Calculations on Co₂Pt₃ intermetallic [I4/mmm] with DFT-r2SCAN yield an optical absorption per unit volume of a small spherical particle in water between 400 and 700 nm of 12 μm²/μm³ and an optical absorption per unit volume of a small spherical particle in water between 700 and 1350 nm of 3.2 μm²/μm³.
With DFT-r2SCAN, we obtain for Hf6PtAl2 [P-62m] an optical absorption per unit volume of a small spherical particle in water between 400 and 700 nm of 12 μm²/μm³ and an optical absorption per unit volume of a small spherical particle in water between 700 and 1350 nm of 5.7 μm²/μm³.
With DFT-r2SCAN, we obtain for Zr2CuAg [P4mm] an optical absorption per unit volume of a small spherical particle in water between 400 and 700 nm of 11 μm²/μm³ and an optical absorption per unit volume of a small spherical particle in water between 700 and 1350 nm of 4.3 μm²/μm³.
With DFT-r2SCAN, we obtain for ZrRhPdAu intermetallic [Pmmm] an optical absorption per unit volume of a small spherical particle in water between 400 and 700 nm of 6.5 μm²/μm³ and an optical absorption per unit volume of a small spherical particle in water between 700 and 1350 nm of 1.6 μm²/μm³.
Calculations on TiNbSn₂Sb₂ (titanium niobium tin antimonide) [P4mm] with DFT-r2SCAN yield an optical absorption per unit volume of a small spherical particle in water between 400 and 700 nm of 6.9 μm²/μm³ and an optical absorption per unit volume of a small spherical particle in water between 700 and 1350 nm of 3.2 μm²/μm³.
Calculations on LaNi₄ZnGa₂ intermetallic [R3̄m] with DFT-r2SCAN yield an optical absorption per unit volume of a small spherical particle in water between 400 and 700 nm of 23 μm²/μm³ and an optical absorption per unit volume of a small spherical particle in water between 700 and 1350 nm of 4.7 μm²/μm³.
Calculations on Y₂Ag₃AuAl₄ intermetallic [P4̄m2] with DFT-r2SCAN yield an optical absorption per unit volume of a small spherical particle in water between 400 and 700 nm of 24 μm²/μm³ and an optical absorption per unit volume of a small spherical particle in water between 700 and 1350 nm of 5.0 μm²/μm³.
Calculations on FeSb₂ (iron antimonide) [I4/mcm] with DFT-r2SCAN yield an optical absorption per unit volume of a small spherical particle in water between 400 and 700 nm of 9.2 μm²/μm³ and an optical absorption per unit volume of a small spherical particle in water between 700 and 1350 nm of 3.6 μm²/μm³.
Calculations on LaYInGa intermetallic [F4̄3m] with DFT-r2SCAN yield an optical absorption per unit volume of a small spherical particle in water between 400 and 700 nm of 15 μm²/μm³ and an optical absorption per unit volume of a small spherical particle in water between 700 and 1350 nm of 3.3 μm²/μm³.
With DFT-r2SCAN, we obtain for YAgZn [P63/mmc] an optical absorption per unit volume of a small spherical particle in water between 400 and 700 nm of 37 μm²/μm³ and an optical absorption per unit volume of a small spherical particle in water between 700 and 1350 nm of 4.4 μm²/μm³.
Calculations on Ni₄Cu intermetallic [I4/m] with DFT-r2SCAN yield an optical absorption per unit volume of a small spherical particle in water between 400 and 700 nm of 16 μm²/μm³ and an optical absorption per unit volume of a small spherical particle in water between 700 and 1350 nm of 3.2 μm²/μm³.
With DFT-r2SCAN, we obtain for La₂RhPd₃Sn₂ intermetallic [P3m1] an optical absorption per unit volume of a small spherical particle in water between 400 and 700 nm of 22 μm²/μm³ and an optical absorption per unit volume of a small spherical particle in water between 700 and 1350 nm of 9.1 μm²/μm³.
Calculations on EuZn₅ intermetallic [P6/mmm] with DFT-r2SCAN yield an optical absorption per unit volume of a small spherical particle in water between 400 and 700 nm of 12 μm²/μm³ and an optical absorption per unit volume of a small spherical particle in water between 700 and 1350 nm of 6.0 μm²/μm³.
Calculations on YAg2Al5 [Immm] with DFT-r2SCAN yield an optical absorption per unit volume of a small spherical particle in water between 400 and 700 nm of 9.3 μm²/μm³ and an optical absorption per unit volume of a small spherical particle in water between 700 and 1350 nm of 3.6 μm²/μm³.
With DFT-r2SCAN, we obtain for Cu₂Au₂Si (copper gold silicide) [Fmm2] an optical absorption per unit volume of a small spherical particle in water between 400 and 700 nm of 12 μm²/μm³ and an optical absorption per unit volume of a small spherical particle in water between 700 and 1350 nm of 3.6 μm²/μm³.
Calculations on BaSrSi4 [C2221] with DFT-r2SCAN yield an optical absorption per unit volume of a small spherical particle in water between 400 and 700 nm of 11 μm²/μm³ and an optical absorption per unit volume of a small spherical particle in water between 700 and 1350 nm of 2.0 μm²/μm³.
With DFT-r2SCAN, we obtain for Ta₃PdN (tantalum palladium nitride) [Cmcm] an optical absorption per unit volume of a small spherical particle in water between 400 and 700 nm of 13 μm²/μm³ and an optical absorption per unit volume of a small spherical particle in water between 700 and 1350 nm of 4.2 μm²/μm³.
With DFT-r2SCAN, we obtain for BaLaMg₂Rh intermetallic [P4/mmm] an optical absorption per unit volume of a small spherical particle in water between 400 and 700 nm of 21 μm²/μm³ and an optical absorption per unit volume of a small spherical particle in water between 700 and 1350 nm of 8.3 μm²/μm³.
With DFT-r2SCAN, we obtain for PrAg2Si2 [I4/mmm] an optical absorption per unit volume of a small spherical particle in water between 400 and 700 nm of 16 μm²/μm³ and an optical absorption per unit volume of a small spherical particle in water between 700 and 1350 nm of 6.6 μm²/μm³.
With DFT-r2SCAN, we obtain for Na2Pd6P [Fm-3m] an optical absorption per unit volume of a small spherical particle in water between 400 and 700 nm of 22 μm²/μm³ and an optical absorption per unit volume of a small spherical particle in water between 700 and 1350 nm of 6.0 μm²/μm³.
Calculations on SrMg8Pd4 [I4/mmm] with DFT-r2SCAN yield an optical absorption per unit volume of a small spherical particle in water between 400 and 700 nm of 30 μm²/μm³ and an optical absorption per unit volume of a small spherical particle in water between 700 and 1350 nm of 3.0 μm²/μm³.
With DFT-r2SCAN, we obtain for Nb5Rh6Pd [Immm] an optical absorption per unit volume of a small spherical particle in water between 400 and 700 nm of 9.0 μm²/μm³ and an optical absorption per unit volume of a small spherical particle in water between 700 and 1350 nm of 3.1 μm²/μm³.
With DFT-r2SCAN, we obtain for MgAg₂Ge (magnesium silver germanide) [P4/mmm] an optical absorption per unit volume of a small spherical particle in water between 400 and 700 nm of 15 μm²/μm³ and an optical absorption per unit volume of a small spherical particle in water between 700 and 1350 nm of 5.2 μm²/μm³.
Calculations on Pt₆AgZn intermetallic [P4/mmm] with DFT-r2SCAN yield an optical absorption per unit volume of a small spherical particle in water between 400 and 700 nm of 15 μm²/μm³ and an optical absorption per unit volume of a small spherical particle in water between 700 and 1350 nm of 2.8 μm²/μm³.